CuGe2O5 [Pmma] | DFT (r2SCAN) | volume of the conventional unit cell: 209.1 Å³ | number of formula units Z: 2 | volume per atom: 13.07 Å³
OsFeRbP2 [#119] | DFT (r2SCAN) | unit cell volume: 204.5 Å³ | number of atoms in the cell: 10 | volume per atom: 20.45 Å³
Na7AgO4 [#166] | MACE-MPA-0 (machine-learned potential) | volume of the conventional unit cell (hexagonal axes): 752.3 Å³ | number of atoms in the cell: 36 | volume per atom: 20.90 Å³
InCl2Br [#12] | DFT (LDA) | unit cell volume: 423.4 Å³ | number of formula units Z: 4
Sn3Be8TaSi4As16 [#82] | DFT (r2SCAN) | unit cell volume (Z = 2): 1313 Å³
SnSi2O6 [#21] | DFT (PBE) | unit cell volume: 296.1 Å³ | number of atoms in the cell: 18 | volume per atom: 16.45 Å³
Pt5Ge [P-1] | vdW-DF3-opt2 | cell volume V (6 atoms): 92.18 Å³
Ga2In2P3As [#160] | DFT (r2SCAN) | conventional cell volume (hexagonal axes): 567.0 Å³ | number of formula units Z: 3
spinel V2CuS4 | DFT (r2SCAN) | unit-cell volume: 957.6 Å³ | number of formula units Z: 8
2H-CuInO2 [P63/mmc] | DFT (PBEsol) | conventional cell volume: 109.5 Å³ | number of formula units Z: 2
ZnCoO2 [#187] | vdW-DF-cx | cell volume: 44.38 Å³ | number of formula units Z: 1 | volume per atom: 11.10 Å³
SbO2F [P42/mmc] | SevenNet-0 (machine-learned potential) | cell volume: 121.0 Å³ | number of atoms in the cell: 8 | volume per atom: 15.12 Å³
KAlSbH [Pmn21] | r2SCAN+rVV10 | unit cell volume (Z = 2): 203.8 Å³
AlGaPAs [I212121] | PET-MAD-S 1.6+D3(BJ) (machine-learned potential) | cell volume V: 340.6 Å³ | number of atoms in the cell: 16
Ni3Sn2Bi2 [C2/m] | DFT (PBEsol) | cell volume V: 265.0 Å³ | number of formula units Z: 2 | volume per atom: 18.93 Å³
stannite ZnAg2SiS4 | r2SCAN+rVV10 | unit cell volume: 327.4 Å³ | number of atoms in the cell: 16 | volume per atom: 20.46 Å³